Simulation summary

| formula | space group | system | functional | result |
|---|---|---|---|---|
| Rb$_2$GeB$_4$O$_9$(100) | P2$_1$ | top layer O, then O | r2SCAN | surface energy 0.8 J/m2 |
| YHSSe | P2$_1$/m | - | PBEsol | orientationally averaged effective hole mass (harmonic average) 0.507 m0; highest Γ-point phonon frequency of the simulation cell 2551 1/cm |
| LiBa2UTe5 | Cmc21 | - | r²SCAN+rVV10 | effective mass of electrons 3.40 m0 |
| Ti$_2$CO | I4$_1$/amd | - | SevenNet-0 (machine-learned potential) | bulk modulus B 176 GPa |